Computed values

According to r2SCAN+rVV10, a dilute Ir solute in rhombohedral Bi (space group R-3m) (remark: it replaces Bi) has a heat of solution from its element of 1.70 eV, a heat of solution at saturation of 1.90 eV and a change of volume of -32.3 Å³ per solute atom.
At the r2SCAN+rVV10 level, lanthanum dissolved at low concentration in stannite-type Cu₂ZnGeTe₄ (remark: it replaces Ge; with a chemical potential of -0.14 eV for the replaced atom) shows a heat of solution from its element of -2.64 eV.
According to r²SCAN, manganese dissolved at low concentration in Er₂Ni₂Al (space group Immm, no. 71) (remark: it replaces Al; with a chemical potential of -1.07 eV for the replaced atom) has a heat of solution from its element of 0.03 eV.
At the r²SCAN level, chromium dissolved at low concentration in alpha-titanium silicon carbide (remark: it replaces Ti; with a chemical potential of -1.5 eV for the replaced atom) shows a heat of solution from its element of 0.30 eV.
At the r2SCAN+rVV10 level, manganese dissolved at low concentration in LaScSb (space group I4/mmm, no. 139) (remark: it replaces Sb; with a chemical potential of -3.01 eV for the replaced atom) shows a heat of solution from its element of 0.50 eV.